Calculated properties

| Formula | Space group | Functional | Result |
|---|---|---|---|
| Ba2S2Se | Cmc2_1 | GGA-PBEsol | ε(0) 20 |
| GaHfPt2 | P6_3/mmc | r2SCAN meta-GGA | volume 17 Å^3/atom |